Task: estimate the r2SCAN result for BaAu2GeS4 (C222_1).
Answer: Ge 4p orbital occupancy per atom 2.2, S 3p orbital occupancy per atom 4.8 and occupied S 3p band centre relative to the VBM -3.25 eV

Q: What does r2SCAN give for Ba2PtAg2 (C2/m)?
A: The interband imaginary permittivity ε″ at 3 eV is 8.4 and the interband imaginary permittivity ε″ at 5 eV is 3.5.

Task: estimate the r2SCAN+rVV10 with HSE06 band edges result for Sn at the In position in WZ InP (Δμ at the growth limit of lowest defect ΔHf).
Answer: formation energy E_f of the defect with charge +1 for a Fermi level at the top of the valence band -0.70 eV, formation energy E_f of the defect with charge 0 for a Fermi level at the top of the valence band 0.77 eV and formation energy E_f of the defect with charge -1 for a Fermi level at the top of the valence band 2.86 eV

Task: estimate the r2SCAN+rVV10 result for CaWO4(101) [I4_1/a] with a Pt(111) [Fm-3m] overlayer (remark: this method failed a lab check: work of separation).
Answer: W_sep 0.798 J m⁻²

Task: estimate the PBEsol result for RuRh3 (Pm-3m).
Answer: DOS near EF (about ±0.2 eV) 1.162 states/eV per atom and average vF 5.105 10⁵ m/s

Q: What does r2SCAN give for Sr2LaRuO6 (R-3) (remark: not the ground state)?
A: The hole eff. mass (directional harmonic avg.) is 3.737 m_e, the frequency of the highest optical mode at Γ in the computed cell is 725.3 cm^-1 and the maximum spin magnetic moment on a single atom is 1.835 μB.

Task: estimate the r2SCAN+rVV10 result for CuHgAlSe3 (C222_1).
Answer: magnetic moment 0.00 Bohr magnetons per atom

Q: What does r2SCAN give for SrMnS2 (Cmcm)?
A: The absolute value of the nuclear quadrupole coupling constant of manganese is 17.7 MHz and the max. NQR freq. (Mn) is 5.26 MHz.

Q: What does r2SCAN give for Ti8O5N3F8 (P4/mmm)?
A: The minimum plasma frequency over all directions is 2.29 eV, the maximum directional plasma frequency ωp,max is 3.81 eV, the ħω_p,a is 3.81 eV, the Drude plasma frequency for E ∥ b is 3.81 eV, the c-axis plasma energy ħω_p is 2.29 eV and the √⟨v_F²⟩ is 4.29 10⁵ m/s.

Q: What does DD-RSH-CAM give for Li at the Mg position in Mg3Nb2O8 (Cmce) (site multiplicity 8, Wyckoff letter e, coordinates 0.25 0.13 0.25) (remark: further charges may be stable)?
A: The (−/0) level relative to the valence band maximum is 2.15 eV and the (−/0) level's depth below the conduction band minimum is 5.80 eV.

Q: What does r2SCAN give for the (100) surface of Ca3SnTe4 (Pm-3m)?
A: The surface formation energy is 0.32 J m⁻².

Task: estimate the r2SCAN result for La2YAg2 (P4/mbm).
Answer: average Bader charge of La 1.14 e, average Bader charge of Y 0.78 e and average Bader charge of Ag -1.53 e